{"compound": "stannite-type Cu2SiTe4Zn", "system": "Si-on-Zn antisite defect", "method": "r²SCAN+rVV10 with HSE06 band edges", "number of unpaired electrons in the +2 charge state": 0.00, "number of unpaired electrons in the +1 charge state": 1, "number of unpaired electrons in the 0 charge state": 0.00}
{"compound": "F6MgPd", "space_group": "R-3", "system": "300 K", "method": "r2SCAN", "upper cut-off frequency enclosing 50% of the integrated spectral thermal conductivity κ(ω) for 100 nm grains [cm-1]": 77, "upper cut-off frequency enclosing 90% of the integrated spectral thermal conductivity κ(ω) for 100 nm grains [cm-1]": 220}
{"compound": "NaRbTe", "space_group": "P4/nmm", "method": "r²SCAN+rVV10", "Na–Te nearest-neighbor distance [Å]": 3.12, "Rb–Te nearest-neighbor distance [Å]": 3.67}
{"compound": "AlBIn2N4", "space_group": "Amm2", "method": "PBEsol", "calculated energy gap [eV]": 0.60}